Simulation summary

1. Bi₂Se₃O₁₀(110)/PrCuS₂(110): r2SCAN+rVV10 work of separation 0.58 J/m², shortest distance across 2.40 Å, interface dipole -0.39 eV
2. Sc3BiN (space group R-3m): PBEsol calculated band gap 0.00 eV
3. Ge₂Te₃ (space group P-31m, #162): r2SCAN+rVV10 barrier to sliding 2.18 meV/Å², barrier to sliding, at the harder gap if there are two 2.18 meV/Å²
4. CuNiZn (space group C2/c, #15): r2SCAN mean Bader charge (Ni) -0.19 e, mean Bader charge (Cu) -0.05 e, mean Bader charge (Zn) 0.24 e
5. melt-quenched amorphous Zr₃₃.₃₃O₆₆.₆₇ (at.%), H interstitial, mean over sites, Fermi level at the valence band's top, against H2 molecules: HSE06 (remark: this method failed its lab check; a learned potential made the glass; the carrier often lies away from the defect) formation energy (charge 0) 1.17 eV
6. N₂TeTh₂ (space group I4/mmm, #139): r2SCAN+rVV10 magnetic moment 0.00 μB/atom
7. Ir₄Ni₅ (space group I4/mmm, #139), (110) surface plane, 22.0 Å film: vdW-DF2 (remark: doubtful: it includes the strain energy of another functional's geometry) surface energy 2.09 J/m2
8. Sn₃ZnZr₅ (space group P6₃/mcm, #193): r2SCAN density 7.60 g/cm³, energy above competing phases -49 meV/atom, cohesive energy 5.06 eV/atom, states at Fermi level 0.67 per eV per atom
9. InSe (space group Pnnm, #58): r2SCANh median energy of the optical transitions 4.373 eV
10. Y3AlC (space group Pm-3m): HSE06 + spin-orbit coupling undoped carriers of each sign (300 K) 9.3e+19 per cm³, undoped carriers of each sign (600 K) 1.3e+20 per cm³, undoped carriers of each sign (900 K) 2.1e+20 per cm³
11. FeGa₂Pt₉ (space group P4/mmm, #123), neutral Pt vacancy (site 3 of 4), 48-atom cell, from the pure elements: PBEsol (remark: not the ground state) formation energy 1.24 eV
12. Al₂LaPt₅ (space group Immm, #71): r2SCAN calculated band gap 0.00 eV